First-principles data

- LaPbO2Cl in I4mm: SevenNet-l3i5 (machine-learned potential) enthalpy of formation -2.35 eV atom⁻¹
- RbKLi2O2 in P4/nmm: r²SCAN+rVV10 enthalpy of formation -1.57 eV atom⁻¹
- La2Pt4Al3 in Cmce: r2SCAN enthalpy of formation -1.16 eV atom⁻¹
- TiZrNb2Si2 in I4mm: r²SCAN+SOC enthalpy of formation -0.69 eV atom⁻¹
- alpha-gallium telluride: HSE06+D3 enthalpy of formation -0.40 eV atom⁻¹; vs observed: formation enthalpy -78 kJ/mol (298 K, calorimetry)
- Sr3Mn2GaO9 in P-3m1: r²SCAN+U enthalpy of formation -2.46 eV atom⁻¹
- half-Heusler YAuSn in F-43m: r2SCAN enthalpy of formation -0.96 eV atom⁻¹
- PSe in C2/m: r²SCAN+rVV10 enthalpy of formation -0.01 eV atom⁻¹
- In3AsS3 in R3m: r²SCAN+rVV10 enthalpy of formation -0.28 eV atom⁻¹
- Ti6In2Si in P-62m: r2SCAN enthalpy of formation -0.35 eV atom⁻¹
- Mo6Fe3RhN2 in P2_1: r2SCAN enthalpy of formation -0.19 eV atom⁻¹
- Ti2Nb6Ru in C2/m: r2SCAN enthalpy of formation -0.12 eV atom⁻¹